First-principles data

Within r²SCAN, GaInTeO$_{6}$ in #163 (evaluated at temperature T = 300 K) is found to have an a-axis lattice thermal conductivity of 14 W m-1 K-1, a κ$_{lat}$ (b axis) of 14 W m-1 K-1 and a c-axis lattice thermal conductivity of 13 W m-1 K-1.
Within r²SCAN, Ba$_{2}$GdC$_{2}$O$_{6}$F$_{3}$ in #60 (evaluated at temperature T = 300 K) is found to have an a-axis lattice thermal conductivity of 1.5 W m-1 K-1, a κ$_{lat}$ (b axis) of 1.6 W m-1 K-1 and a c-axis lattice thermal conductivity of 1.6 W m-1 K-1.
ZnIn2Se3S in P1 (at 300 K) was studied in r²SCAN+rVV10, where its a-axis lattice thermal conductivity equals 5.0 W m-1 K-1, its κ$_{lat}$ (b axis) equals 5.1 W m-1 K-1 and its c-axis lattice thermal conductivity equals 5.6 W m-1 K-1.
Within r²SCAN+rVV10, Lu2MnSe4 in Fd-3m (at 300 K) is found to have a κ$_{ph}$ of 4.6 W m-1 K-1, a lattice thermal conductivity κ$_{l}$ in the absence of isotopic disorder of 4.7 W m-1 K-1, a phonon thermal conductivity for a grain size of 100 nm of 2.3 W m-1 K-1, a phonon thermal diffusivity of 3.0 mm²/s, an isochoric heat capacity per unit volume of 1.52 MJ/(m³ K) and a C$_{v}$-weighted anharmonic phonon linewidth as % of frequency of 1.2.